Computed values

| crystal | symmetry | theory | remark | result |
|---|---|---|---|---|
| tetragonal LaRu₂B₂ | I4/mmm | rMS-RPBEl | - | unit cell volume (Z = 2) 160.7 Å³ |
| triclinic C₂₂H₁₆Cl₂N₆O₄ | P1̄ | r2SCAN+rVV10 | - | unit cell volume 523.5 Å³; number of atoms in the cell 50 |
| tetragonal Fe₆ZnGe | P4/mmm | PET-OMat-S (machine-learned potential) | - | unit cell volume (Z = 1) 97.06 Å³; volume per atom 12.13 Å³ |
| rhombohedral Sc₃BiO₆ | R3 | DFT (PBE) | - | unit cell volume (hexagonal axes) 387.6 Å³; number of formula units Z 3 |
| orthorhombic Ce₄BiO₄Cl | Cmmm | r2SCAN+rVV10 | - | unit cell volume 415.6 Å³; number of atoms in the cell 20; volume per atom 20.78 Å³ |
| tetragonal TaAgCo₂ | P4/mmm | PET-OMat-S (machine-learned potential) | - | unit cell volume 56.54 Å³; number of atoms in the cell 4; volume per atom 14.14 Å³ |
| hexagonal ScNbP₂Cl₂ | P6̄m2 | PBE+D3(BJ) | - | unit cell volume (Z = 1) 113.0 Å³ |
| tetragonal Ba₂Mn₂Zn₂As₂Te₃ | I4̄m2 | hybrid DFT (HSE06) | - | unit cell volume 622.8 Å³; number of formula units Z 2 |
| epsilon-dititanium nitride | - | DFT (r2SCAN) | - | unit cell volume 73.62 Å³; number of formula units Z 2 |
| hexagonal ScIrB₄ | P6̄m2 | DFT (r2SCAN) | - | unit cell volume 59.22 Å³; number of atoms in the cell 6; volume per atom 9.870 Å³ |
| hexagonal Mn₂CSb | P6₃/mmc | hybrid DFT (HSE06) | doubtful | unit cell volume (Z = 2) 126.7 Å³ |
| TiMoN2 | Pnma | DFT (r2SCAN) | - | unit cell volume (16 atoms) 158.6 Å³; volume per atom 9.910 Å³ |